Calculated properties

## V4As2CN (P-3m1)
N12 results
cell volume V (8 atoms): 89.33 Å³
volume per atom: 11.17 Å³

## HgTe2O5 (P2_1, #4)
r2SCAN+rVV10 results
cell volume V: 251.0 Å³
number of formula units Z: 2
volume per atom: 15.69 Å³

## AuCu (P6/mmm, #191)
r2SCAN+D3(BJ)-ATM results
cell volume V (Z = 3): 97.60 Å³
volume per atom: 16.27 Å³

## TlKI2 (Cm, #8)
r²SCAN results
cell volume V (40 atoms): 1919 Å³

## Ga2Sr3O6 (R3c, #161)
r²SCAN results
cell volume V (hexagonal axes): 3178 Å³
number of atoms in the cell: 198

## strontiofluorite (strontium fluoride)
PBE results
cell volume V: 200.0 Å³
number of formula units Z: 4

## SnTl2FCl5 (I4mm, #107)
PET-MAD-S 1.6 (machine-learned potential) results
cell volume V: 485.2 Å³
number of formula units Z: 2

## TlLi2AsI6 (R-3, #148)
PBEsol results
cell volume V (hexagonal axes): 1075 Å³
number of atoms in the cell: 30